{"compound": "Ru3Ge/Ru(0001) under −2% strain at 200 °C", "method": "Our DFT code (PBE)", "d-band center [eV]": -1.62, "lowest exchange energy Eex with the second layer [eV]": 1.62, "E_ads(CO) [eV]": -1.78, "fractional coverage of CO [ML]": 0.50}
{"compound": "Pt3Ge/Ir(111) under −2% strain at 150 °C", "method": "VASP (RPBE)", "d-band center [eV]": -2.52, "lowest exchange energy Eex with the second layer [eV]": 0.68, "E_ads(CO) [eV]": -1.00, "frequency of the M–CO stretching mode for atop-bound CO [1/cm]": 479}